compound  space group  functional  unit cell volume [Å³]  number of formula units Z
Ga3InNAs3  Amm2  GFN1-xTB (tight binding)  340.9  2